With r2SCAN, we obtain for In4O4TeSe (Cmmm) a cell volume V (Z = 2) of 340.4 Å³.

Calculations on monoclinic Ag3AuIn (Cm, monoclinic) with PBEsol yield a volume of the conventional unit cell (10 atoms) of 178.7 Å³ and a volume per atom of 17.87 Å³.

Calculations on cubic LiS4Ti2 (Fd-3m, cubic) with PBE yield a volume of the conventional unit cell of 1049 Å³, a number of formula units Z of 8 and a volume per atom of 18.73 Å³.

Calculations on monoclinic C2GeN8SiSn2 (Pm, monoclinic) with PBE yield a unit cell volume of 159.7 Å³ and a number of formula units Z of 1.

With r2SCAN+rVV10, we obtain for rhombohedral BaS2Sr (R-3m, rhombohedral) a unit cell volume (hexagonal axes, 12 atoms) of 358.2 Å³ and a volume per atom of 29.85 Å³.

With r2SCAN, we obtain for monoclinic Ca2CdP2Zn (P2/m, monoclinic) a unit cell volume of 273.4 Å³, a number of formula units Z of 2 and a volume per atom of 22.78 Å³.

Calculations on cubic AuPtSc2 (Fm-3m, cubic) with r2SCAN yield a volume of the conventional unit cell (Z = 4) of 296.2 Å³.

Calculations on tetragonal Ag2KO4V (I-42m, tetragonal) with PET-MAD-S 1.6+D3(BJ) (machine-learned potential) (remark: doubtful: it relaxed to a cell whose proportions differ from the given one's by over 8%) yield a unit cell volume of 237.2 Å³ and a number of atoms in the cell of 16.

With r2SCAN+rVV10, we obtain for Bi2B9S9 (P-1) a unit cell volume (80 atoms) of 1378 Å³.

Calculations on GeSi2C2 (R3m) with PET-OMAD-S (machine-learned potential) yield a unit cell volume (hexagonal axes, Z = 6) of 373.1 Å³.

With r2SCAN, we obtain for orthorhombic C3Hf4O (Cmmm, orthorhombic) a volume of the conventional unit cell (Z = 2) of 195.7 Å³ and a volume per atom of 12.23 Å³.

Calculations on InSbTe2 (Imma) with PET-OMAD-S (machine-learned potential) yield a cell volume V (Z = 8) of 961.5 Å³.

Calculations on cubic N4Si2Ti (Fd-3m, cubic) with r2SCAN yield a cell volume (56 atoms) of 513.5 Å³ and a volume per atom of 9.170 Å³.

Calculations on tetragonal IrMg2Pt9 (P4/mmm, tetragonal) with HSE06 (remark: doubtful) yield a volume of the unit cell of 180.8 Å³, a number of atoms in the cell of 12 and a volume per atom of 15.06 Å³.

With PET-OMat-S (machine-learned potential), we obtain for trigonal GaN2Sc (P-3m1, trigonal) a unit cell volume (12 atoms) of 128.0 Å³.

With r2SCAN, we obtain for triclinic Be2Cs2O12S3 (P1, triclinic) a cell volume (Z = 1) of 301.5 Å³.